crystal & space group & case & theory & remark & result \\
\hline
(0001) Ni3Ti-type ZrPd3 surface & - & 11.5 Å thick & r2SCAN meta-GGA & - & D(E) averaged from about 0.2 eV below to about 0.2 eV above EF 0.194 states/eV per atom \\
Ir7Cu & Fm-3m & - & DFT-LDA & doubtful & D(E) averaged from about 0.2 eV below to about 0.2 eV above EF 1.363 states/eV per atom \\
Nb & Im-3m & +0.8% biaxial strain in the (110) plane & DFT (PBEsol) & - & D(E) averaged from about 0.2 eV below to about 0.2 eV above EF 1.525 states/eV per atom; ⟨vF⟩ 5.586 10⁵ m/s; elastic strain energy 0.698 meV atom⁻¹; average in-plane normal stress (+ tensile, − compressive) 0.984 GPa \\
HgTi2C & R-3m & - & r2SCAN meta-GGA & - & D(E) averaged from about 0.2 eV below to about 0.2 eV above EF 0.457 states/eV per atom; ⟨vF⟩ 3.748 10⁵ m/s \\
Nb4Cu & Fmmm & at the lattice parameters of Nb4Au & DFT (PBEsol) & - & D(E) averaged from about 0.2 eV below to about 0.2 eV above EF 0.959 states/eV per atom \\
La2PdNiCu & P21/m & (010) surface, 8.3 Å film & SOGGA & - & D(E) averaged from about 0.2 eV below to about 0.2 eV above EF 0.764 states/eV per atom \\
CaAuAs & P-6m2 & - & optPBE-vdW & - & D(E) averaged from about 0.2 eV below to about 0.2 eV above EF 0.267 states/eV per atom; ⟨vF⟩ 3.982 10⁵ m/s; Hill-averaged shear modulus GH 22.34 GPa; E_VRH 59.65 GPa; elastic stiffness coefficient c11 127.6 GPa; elastic stiffness coefficient c12 83.79 GPa \\
TaRhCo & P63/mmc & -1.5% biaxial strain in the (0001) plane & MGGAC & - & D(E) averaged from about 0.2 eV below to about 0.2 eV above EF 0.885 states/eV per atom \\
V2Al & I4/mmm & - & DFT-LDA & - & D(E) averaged from about 0.2 eV below to about 0.2 eV above EF 0.885 states/eV per atom; ⟨vF⟩ 2.909 10⁵ m/s \\
MoCu3Zn2 & P4/mmm & - & HSE06 hybrid DFT & - & D(E) averaged from about 0.2 eV below to about 0.2 eV above EF 0.347 states/eV per atom \\
VB3 & R-3m & +1.6% [1-100] uniaxial strain & DFT (PBEsol) & - & D(E) averaged from about 0.2 eV below to about 0.2 eV above EF 0.170 states/eV per atom; elastic strain energy 3.206 meV atom⁻¹; uniaxial stress (+ tensile, − compressive) 8.470 GPa \\
Ta3ZrW2C3 & P3m1 & - & BEEF-vdW & - & D(E) averaged from about 0.2 eV below to about 0.2 eV above EF 0.487 states/eV per atom \\
YAlSi2 & P-3m1 & - & HSE06 hybrid DFT & - & D(E) averaged from about 0.2 eV below to about 0.2 eV above EF 0.247 states/eV per atom \\
LaTi2Rh2 & I4/mmm & (100) surface, 4.3 Å film & HSE06 hybrid DFT & doubtful & D(E) averaged from about 0.2 eV below to about 0.2 eV above EF 0.859 states/eV per atom \\
Co2RuSi2 & I4/mmm & -1% (001) biaxial strain & DFT (PBEsol) & - & D(E) averaged from about 0.2 eV below to about 0.2 eV above EF 1.177 states/eV per atom; elastic strain energy 1.440 meV atom⁻¹; average in-plane normal stress (+ tensile, − compressive) -2.068 GPa \\
(1 1 0) Mg2NbPd3 surface & P4/mmm & 8.2 Å thick & DFT (PBEsol) & - & D(E) averaged from about 0.2 eV below to about 0.2 eV above EF 0.592 states/eV per atom \\